Calculated properties

Formula & Space group & Functional & Result \\
\hline
rhombohedral Hg$_5$S$_2$SeTe$_2$ & R3m & r2SCAN meta-GGA & cell volume (hexagonal axes, 30 atoms) 911.5 Å³ \\
monoclinic Sr$_4$Au & P2/m & PET-OMat-S (machine-learned potential) & conventional cell volume (Z = 1) 241.9 Å³ \\
monoclinic Sc$_5$Te$_8$ & C2/m & r2SCAN+rVV10 & unit-cell volume (Z = 2) 783.1 Å³ \\
hexagonal CaYPt$_4$Zn$_2$ & P$\bar{6}$m2 & HSE06 hybrid DFT & volume of the conventional unit cell 152.7 Å³; number of formula units Z 1 \\